{"formula": "Nb6PdAu", "sg": "#200", "xc": "SCAN", "N(E) within ~0.4 eV of EF [states/eV per atom]": 1.084}
{"formula": "YScAg4", "sg": "#65", "case": "neutral Sc on the Ag site (ScAg) (next to 5 Ag, 3 Sc and 2 Y), supercell of 36 atoms", "xc": "SG4", "N(E) within ~0.4 eV of EF [states/eV per atom]": 0.558}
{"formula": "Co3GaAl2In", "sg": "C2/m", "xc": "DFT-PBEsol", "N(E) within ~0.4 eV of EF [states/eV per atom]": 0.571, "near-EF spin polarization [%]": 1.20, "largest on-site spin moment [μ_B]": 0.296}
{"formula": "Sn2Si5C6Ge", "sg": "#160", "xc": "MS0", "N(E) within ~0.4 eV of EF [states/eV per atom]": 0.088}
{"formula": "Zr2Cr3Si", "sg": "#194", "case": "neutral Zr vacancy (VZr), supercell of 36 atoms", "xc": "hybrid DFT (HSE06)", "N(E) within ~0.4 eV of EF [states/eV per atom]": 0.615}
{"formula": "CaRu2BGe2", "sg": "#123", "case": "neutral B vacancy (VB), supercell of 24 atoms", "xc": "hybrid DFT (HSE06)", "N(E) within ~0.4 eV of EF [states/eV per atom]": 0.181}
{"formula": "TiNb", "sg": "#187", "case": "(3+3) SL", "xc": "DFT (LDA)", "N(E) within ~0.4 eV of EF [states/eV per atom]": 1.456}
{"formula": "A15 V3Au", "sg": "#223", "case": "Ga dopant on a vanadium site (Ga(V)), site fraction 1/24", "xc": "DFT (r2SCAN)", "N(E) within ~0.4 eV of EF [states/eV per atom]": 1.220}
{"formula": "6H-BaFeO3", "case": "Ru dopant on a Fe site (RuFe) (site 2 of 2), site fraction 1/6", "xc": "optPBE-vdW", "remark": "doubtful: the cell isn't fully relaxed", "N(E) within ~0.4 eV of EF [states/eV per atom]": 0.355, "near-EF spin polarization [%]": -26.76, "net magnetic moment of the simulation cell (spin only) [μ_B]": 19.28, "largest on-site spin moment [μ_B]": 3.550}
{"formula": "Nb2CSe2", "sg": "#164", "case": "neutral Nb vacancy (VNb), supercell of 35 atoms", "xc": "r²SCAN+SOC", "N(E) within ~0.4 eV of EF [states/eV per atom]": 0.328}
{"formula": "HfTi2VN4", "sg": "#99", "case": "Zr dopant on a Ti site (Zr(Ti)) (site 1 of 2), site fraction 1/8", "xc": "DFT (r2SCAN)", "N(E) within ~0.4 eV of EF [states/eV per atom]": 0.537}
{"formula": "Au5Sn", "sg": "R32", "case": "Be substituting for Sn, 1 in 4", "xc": "DFT-PBEsol", "N(E) within ~0.4 eV of EF [states/eV per atom]": 0.284}
{"formula": "HfTi3Ge2", "sg": "#164", "xc": "DFT-PBEsol", "remark": "doubtful: the average over energy may be far from the value at the Fermi level itself, and can even change the other way", "N(E) within ~0.4 eV of EF [states/eV per atom]": 0.733}
{"formula": "Cd2GeSiAs4", "sg": "#1", "case": "keeping the Hg2GeSiAs4 lattice", "xc": "DFT-PBEsol", "N(E) within ~0.4 eV of EF [states/eV per atom]": 0.216}
{"formula": "Rh14CuAl", "sg": "#123", "case": "neutral Al on the Rh site (AlRh) (site 4 of 5), supercell of 32 atoms", "xc": "hybrid DFT (HSE06)", "N(E) within ~0.4 eV of EF [states/eV per atom]": 0.752}
{"formula": "Ga5N2P2Sb", "sg": "Cm", "case": "neutral Ga vacancy (site 3 of 5), 30-atom cell", "xc": "DFT (LDA)", "N(E) within ~0.4 eV of EF [states/eV per atom]": 0.193}
{"formula": "Pt9ZnIn2", "sg": "P4/mmm", "case": "Co substituting for Pt (site 1 of 4), 1 in 18", "xc": "MS1", "N(E) within ~0.4 eV of EF [states/eV per atom]": 0.648, "near-EF spin polarization [%]": -2.40, "net magnetic moment of the simulation cell (spin only) [μ_B]": 2.605, "largest on-site spin moment [μ_B]": 2.110}
{"formula": "In2AsP", "sg": "#74", "xc": "DFT (LDA)", "N(E) within ~0.4 eV of EF [states/eV per atom]": 0.472}
{"formula": "In2SnGeGa2Se6", "sg": "#38", "case": "biaxially strained by +2.25% in the (001) plane", "xc": "DFT-PBEsol", "N(E) within ~0.4 eV of EF [states/eV per atom]": 0.402, "energy relative to the unstrained structure [meV/atom]": 7.119, "average in-plane stress (σxx + σyy)/2 (tensile > 0) [GPa]": 2.025}
{"formula": "Fe5Co", "sg": "#164", "case": "Zn dopant on a Fe site (ZnFe) (site 2 of 5), doped with 2.5% zinc", "xc": "DFT-PBEsol", "remark": "doubtful: the cells may be in different spin or electronic states, so their differences needn't come from the stated change", "N(E) within ~0.4 eV of EF [states/eV per atom]": 1.263}
{"formula": "Au4In10Bi", "sg": "#2", "case": "neutral Au vacancy (VAu) (site 1 of 2), supercell of 30 atoms", "xc": "DFT-PBEsol", "N(E) within ~0.4 eV of EF [states/eV per atom]": 0.395}
{"formula": "La2Au6Al", "sg": "#164", "case": "neutral H in an interstitial position (H(i)), supercell of 27 atoms", "xc": "DFT-PBEsol", "N(E) within ~0.4 eV of EF [states/eV per atom]": 0.453}
{"formula": "Ti5Ni7", "sg": "#164", "xc": "r²SCAN+rVV10", "N(E) within ~0.4 eV of EF [states/eV per atom]": 1.173}
{"formula": "TaNb3Au6", "sg": "Amm2", "xc": "DFT-PBEsol", "N(E) within ~0.4 eV of EF [states/eV per atom]": 0.704, "G_VRH [GPa]": 60.56, "modulus of elasticity (Hill average) [GPa]": 164.6, "largest normal-mode wavenumber at the simulation cell's Brillouin-zone center [cm^-1]": 203.8, "Nb2Au3–Ta2Au3 mixing energy (I4/mmm endmembers as reference) [meV/atom]": -0.807, "polycrystalline Poisson's ratio ν (Hill average)": 0.359}